Computed values

r²SCAN+rVV10 run on Nb3MoSeS7 (R3m, rhombohedral) finished: elastic modulus c11 = 187 GPa, elastic modulus c12 = 68.8 GPa, elastic modulus c13 = 10.9 GPa, elastic modulus c33 = 49.1 GPa, elastic modulus c44 = 13.0 GPa, elastic modulus c14 = 3.0 GPa
r²SCAN run on AgPdO2 (P2/m) finished: elastic modulus c44 = 40.4 GPa, elastic modulus c55 = 31.5 GPa, elastic modulus c66 = 19.8 GPa, elastic modulus c15 = 7.2 GPa, elastic modulus c25 = 10.6 GPa, elastic modulus c35 = 2.9 GPa
r²SCAN run on CaCu (Cmcm, orthorhombic) finished: elastic modulus c11 = 56.6 GPa, elastic modulus c12 = 29.5 GPa, elastic modulus c13 = 30.6 GPa, elastic modulus c22 = 54.8 GPa, elastic modulus c23 = 29.2 GPa, elastic modulus c33 = 70.9 GPa
r²SCAN run on ThAu2 (P6/mmm, hexagonal) finished: elastic modulus c11 = 207 GPa, elastic modulus c12 = 135 GPa, elastic modulus c13 = 81.0 GPa, elastic modulus c33 = 119 GPa, elastic modulus c44 = 32.6 GPa